Simulation summary

Q: What does r2SCAN+rVV10 give for Nb2CSb2 (space group R-3m)?
A: The field gradient's asymmetry (Sb) is 0.00, the quadrupole coupling size (Sb) is 485 MHz and the highest NQR line (Sb) is 146 MHz.

Task: estimate the r2SCAN+rVV10 result for Ba$_{3}$BiI$_{3}$ (space group Pm$\bar{3}$m).
Answer: field gradient's asymmetry (I) 0.00, quadrupole coupling size (I) 179 MHz and highest NQR line (I) 53.6 MHz

Q: What does DFT (r2SCAN) give for Rb$_{4}$SrU$_{3}$O$_{12}$ (space group Im$\bar{3}$m)?
A: The field gradient's asymmetry (U) is 0.00.

Task: estimate the DFT (r2SCAN) result for Ni$_{2}$FeS$_{4}$ (space group Fd$\bar{3}$m).
Answer: field gradient's asymmetry (S) 0.00, quadrupole coupling size (S) 1.29 MHz and highest NQR line (S) 0.645 MHz

Q: What does DFT (r2SCAN) give for LaAu$_{3}$Sc$_{4}$O$_{12}$ (space group Im$\bar{3}$)?
A: The field gradient's asymmetry (O) is 0.11, the quadrupole coupling size (O) is 7.31 MHz and the highest NQR line (O) is 2.19 MHz.

Q: What does DFT (r2SCAN) give for ThCr2Si2-type YbIr$_{2}$Si$_{2}$?
A: The field gradient's asymmetry (Si) is 0.00.

Task: estimate the DFT (r2SCAN) result for Hf$_{2}$RuAu$_{6}$ (space group C2/m).
Answer: field gradient's asymmetry (Hf) 0.87, field gradient Vzz (Ru) -9.64 ×10²¹ V/m² and field gradient's asymmetry (Ru) 0.68

Q: What does r2SCAN+rVV10 give for AuCN (space group P6mm)?
A: The field gradient's asymmetry (C) is 0.00, the field gradient Vzz (N) is -3.15 ×10²¹ V/m², the field gradient's asymmetry (N) is 0.00, the quadrupole coupling size (N) is 1.56 MHz and the highest NQR line (N) is 1.17 MHz.